Calculated properties

Calculations on ilmenite cadmium titanate (space group R-3, #148) with PBEsol yield a volume of the unit cell (hexagonal axes) of 353.3 Å³ and a number of formula units Z of 6.

With r2SCAN, we obtain for KGa2Mo6N9 (space group P-6) a volume of the unit cell of 222.5 Å³, a number of formula units Z of 1 and a volume per atom of 12.36 Å³.

Calculations on K1 N6 Na1 (space group P4/nbm, #125) with r2SCAN yield a volume of the unit cell of 229.6 Å³, a number of atoms in the cell of 16 and a volume per atom of 14.35 Å³.

With r2SCAN, we obtain for CmTiO4 (space group P2/c, #13) a volume of the unit cell (12 atoms) of 144.6 Å³.

With PBEsol, we obtain for HfZr2Pt3 intermetallic (space group Immm, #71) a volume of the unit cell of 222.2 Å³ and a number of formula units Z of 2.

With PBEsol+D3, we obtain for Cl3 Si1 (space group R-3, #148) a volume of the unit cell (hexagonal axes, 24 atoms) of 649.8 Å³.

With r2SCAN+rVV10, we obtain for KCu3S2 (potassium copper sulfide) (space group C2/m, #12) a volume of the unit cell of 416.9 Å³ and a number of atoms in the cell of 24.

Calculations on Cu2ZnZrSe4 (space group Fmm2) with PET-OMat-S (machine-learned potential) yield a volume of the unit cell of 756.1 Å³ and a number of atoms in the cell of 32.

With PET-OMat-S (machine-learned potential), we obtain for ZnAl2O4 spinel (space group Fd-3m) a volume of the unit cell of 547.0 Å³, a number of formula units Z of 8 and a volume per atom of 9.768 Å³.

With r2SCAN, we obtain for C2 Sb1 V4 Zn1 (space group P-6m2, #187) a volume of the unit cell (Z = 1) of 101.7 Å³.

With PBEsol, we obtain for Al2 Ga4 P1 Sb5 (space group Cm, #8) a volume of the unit cell (Z = 2) of 655.9 Å³.

With HSE06, we obtain for LaLuS2 (lanthanum lutetium sulfide) (space group R-3m, #166) a volume of the unit cell (hexagonal axes, Z = 3) of 266.6 Å³.

Calculations on tantalum carbide (space group P-62m, #189) with MACE-MPA-0 (machine-learned potential) yield a volume of the unit cell (6 atoms) of 73.27 Å³.

With AM05, we obtain for platinum (space group Fm-3m, #225) a volume of the unit cell (4 atoms) of 59.59 Å³.

Calculations on Zr2Mn4Ga3C3 (zirconium manganese gallium carbide) (space group C2/c, #15) with r2SCAN yield a volume of the unit cell (48 atoms) of 607.2 Å³.

With PBEsol, we obtain for Ag4 Al3 Ba4 Ga1 Mg4 (space group R3m, #160) a volume of the unit cell (hexagonal axes) of 1351 Å³, a number of formula units Z of 3 and a volume per atom of 28.14 Å³.

Calculations on ScNi2In (space group Fm-3m) with r2SCAN+rVV10 yield a volume of the unit cell of 238.1 Å³ and a number of atoms in the cell of 16.

With HSE06, we obtain for Li2Pd3Zn intermetallic (space group P4/mmm, #123) a volume of the unit cell (Z = 1) of 80.98 Å³.

Calculations on CaPb3S4 (calcium lead sulfide) (space group Pm-3m, #221) with PET-OMAD-S (machine-learned potential) yield a volume of the unit cell (8 atoms) of 200.2 Å³.

With r2SCAN+U, we obtain for LiCoAsO4 (space group Pnma) a volume of the unit cell (Z = 4) of 305.8 Å³ and a volume per atom of 10.92 Å³.

With OFR2, we obtain for YZr2N3 (yttrium zirconium nitride) (space group I4/mmm, #139) a volume of the unit cell (Z = 2) of 151.6 Å³.

Calculations on Cd3ZnSTeSe2 (space group Amm2) with B1WC yield a volume of the unit cell of 431.5 Å³ and a number of formula units Z of 2.

Calculations on indium monosulfide (space group P63/mmc, #194) with rVV10 yield a volume of the unit cell of 216.6 Å³, a number of atoms in the cell of 8 and a volume per atom of 27.07 Å³.

With r2SCAN, we obtain for Ag2 Si1 Te4 Zn1 (space group I-4, #82) a volume of the unit cell of 478.1 Å³, a number of formula units Z of 2 and a volume per atom of 29.88 Å³.

With r2SCAN, we obtain for fcc iridium (space group Fm-3m, #225) a volume of the unit cell of 56.80 Å³ and a number of atoms in the cell of 4.

With PBEsol, we obtain for ZrMo2Cr intermetallic (space group P2/m, #10) a volume of the unit cell of 62.20 Å³ and a number of atoms in the cell of 4.

With HSE06, we obtain for La3Pd3PtGa4 intermetallic (space group Imm2, #44) a volume of the unit cell (Z = 2) of 474.7 Å³.

With r2SCAN, we obtain for Ba3CrSe5 (barium chromium selenide) (space group P63/mcm, #193) a volume of the unit cell (Z = 2) of 505.8 Å³ and a volume per atom of 28.10 Å³.

With r2SCAN, we obtain for La4CoBi intermetallic (space group C2/c, #15) a volume of the unit cell (24 atoms) of 756.0 Å³.

With r2SCAN, we obtain for O5 Si1 Sr1 Ti1 (space group C2/c, #15) a volume of the unit cell of 389.4 Å³, a number of atoms in the cell of 32 and a volume per atom of 12.17 Å³.

Calculations on Na2PdC2 (space group P-3m1) with r2SCAN yield a volume of the unit cell of 89.19 Å³, a number of formula units Z of 1 and a volume per atom of 17.84 Å³.

With PBEsol, we obtain for MgSc2Au4In intermetallic (space group R-3m, #166) a volume of the unit cell (hexagonal axes, 24 atoms) of 440.5 Å³.